Calculated properties

| crystal | space group | system | theory | result |
|---|---|---|---|---|
| ordered Al₀.₂₅In₀.₇₅As | #215 | - | GGA-PBEsol | calculated energy gap 0.19 eV |
| Pb₄SBr₆ | #8 | - | r2SCAN+rVV10 | pressure derivative of the average refractive index (dn/dP) 44.48 10⁻³ per GPa; largest stress-optical coefficient 92.99 per TPa; highest AO figure of merit for longitudinal acoustic waves 201.36 10⁻¹⁵ s³/kg; largest Brillouin scattering figure of merit n⁷p²/ρv 1159 10⁻⁹ m² s/kg |
| ordered MoSe₁.₂₅S₀.₇₅ | #8 | 2D sheet, number of layers: 1 | rev-vdW-DF2 | cleavage energy 0.35 J m⁻² |
| LaIO₄ | #9 | - | r2SCAN+rVV10 | mean atomic volume 15.3 Å³ per atom |